First-principles data

At the GGA-PBE level, metallic silver (Ag) (space group Im3̄m) shows a unit cell volume (2 atoms) of 35.99 Å³.
At the r2SCAN meta-GGA level, scandium orthoaluminate (ScAlO₃) (space group P6̄m2) shows a unit cell volume of 103.7 Å³ and a number of atoms in the cell of 10.